With r2SCAN+rVV10 with HSE06 band edges, we obtain for a film of P4/nmm BiOCl(001) on Pnma InSbS3(001) a ΔEv (BiOCl relative to InSbS3) of -1.74 eV and a ΔEc (BiOCl relative to InSbS3) of -0.526 eV.